Computed values

We ran DFT-r2SCAN on Li2TlNbS4 [I-42m, tetragonal] and found that its magnitude of e²qQ/h at the S site is 0.989 MHz and its S NQR frequency ν_NQR (highest line) is 0.564 MHz.

We ran DFT-r2SCAN on PdCu3Au3 [R-3] and found that its magnitude of e²qQ/h at the Cu site is 7.76 MHz and its Cu NQR frequency ν_NQR (highest line) is 4.17 MHz.

We ran r²SCAN+U on cobalt dioxide (CoO2) [Pnnm, orthorhombic] and found that its magnitude of e²qQ/h at the O site is 1.71 MHz and its O NQR frequency ν_NQR (highest line) is 0.510 MHz.

When CsPuBr2Cl6 [P-1, triclinic] is calculated with r²SCAN+U, the magnitude of e²qQ/h at the Br site is 776 MHz and the Br NQR frequency ν_NQR (highest line) is 389 MHz.

When Ca2Pt4GaAl3 [P-4m2, tetragonal] is calculated with DFT-r2SCAN, the magnitude of e²qQ/h at the Ga site is 1.91 MHz and the Ga NQR frequency ν_NQR (highest line) is 0.956 MHz.

When K2Hg2Bi [Immm] is calculated with r²SCAN+rVV10, the magnitude of e²qQ/h at the Bi site is 473 MHz and the Bi NQR frequency ν_NQR (highest line) is 78.3 MHz.

When ScNi12B6 [R-3m, rhombohedral] is calculated with DFT-r2SCAN, the magnitude of e²qQ/h at the B site is 0.613 MHz and the B NQR frequency ν_NQR (highest line) is 0.320 MHz.

When RbCaAcCl6 [P-31c, trigonal] is calculated with r²SCAN+rVV10, the magnitude of e²qQ/h at the Cl site is 4.75 MHz and the Cl NQR frequency ν_NQR (highest line) is 2.44 MHz.